Mo2Al3 [I4/mmm] by PBEsol+DMFT → electronic heat capacity coefficient γ 6.330 mJ/(mol K²)
hafnium manganese arsenide HfMn2As2 [No. 139], ε_biax = +0.5% in the (110) plane by PBEsol+DMFT → electronic heat capacity coefficient γ 14.185 mJ/(mol K²)
TaNb6WC4 [P3m1], +1% biaxial strain in the (0001) plane by PBEsol+DMFT → electronic heat capacity coefficient γ 10.57 mJ/(mol K²)
GeTi2C2Sn [I-4m2], on the lattice of GeSi2C2Sn by PBEsol+DMFT → electronic heat capacity coefficient γ 3.438 mJ/(mol K²)